First-principles data

## V2W7 (P-3m1)
DFT-r2SCAN results
formation energy: -0.09 eV/atom

## Al(111) on NaF(110) (rock salt structure)
r²SCAN+rVV10 with HSE06 band edges results
electron barrier height: 1.78 eV

## breathing pyrochlore CuInCr4S8
DFT-r2SCAN results
slope of ω(P) for the highest-energy phonon: 6.4 cm-1/GPa
Gruneisen parameter of the highest phonon mode: 1.46
minimum mode Grüneisen parameter γ_min (ω ≥ 50 cm-1): -0.1
bulk modulus of elasticity: 92 GPa

## KRhF6 (R-3), +1% biaxial strain in the (10-10) plane
DFT-r2SCAN results
volume per atom: 14.3 Å^3/atom

## LiScS2 (R-3m), electron carriers
r²SCAN + spin-orbit coupling results
highest power factor normalised by the relaxation time at 300 K: 14 ×10¹⁰ W/(m K² s)
highest power factor normalised by the relaxation time at 600 K: 38 ×10¹⁰ W/(m K² s)
highest power factor normalised by the relaxation time at 900 K: 67 ×10¹⁰ W/(m K² s)

## HgIr2S4 (Fd-3m)
DFT-r2SCAN results
energy above the convex hull: 0.0 meV atom⁻¹
E_coh: 4.26 eV/atom
theoretical density: 8.82 g/cm3
heat of formation with spin-orbit effects included: -0.481 eV/atom

## BaSr(CN2)Br2 (Cm)
DFT-r2SCAN results
formation energy: -1.64 eV/atom

## Ca2Cu2Si3 (Cmcm)
DFT-r2SCAN results
first-neighbor distance r(Si–Si): 2.33 Å
nearest-neighbour bond length d(Cu–Si): 2.43 Å
nearest-neighbour bond length d(Ca–Si): 2.95 Å

## RbNaZn2Sb2 (P-3m1)
r²SCAN+rVV10 results
me*: 0.09 m₀

## Tl2Pb2Te3 (R-3m), start: HSE06
G₀W₀@HSE06 with spin-orbit coupling results
G0W0 class margin: 0.36 eV
E_inv (G0W0, negative for inverted bands): 0.36 eV

## Sr4GaMoO8 (Cmmm)
r²SCAN+U results
remark: has imaginary modes; without LO-TO splitting
maximum zone-center phonon frequency (no LO-TO splitting): 833 1/cm

## Ca6NiAs2 (P-62m), neutral antisite Ni on the As sublattice, 27-atom supercell, referenced to the pure elements
MS-B86bl results
remark: doubtful: it includes the strain energy of another functional's geometry
defect formation enthalpy ΔHf: 3.23 eV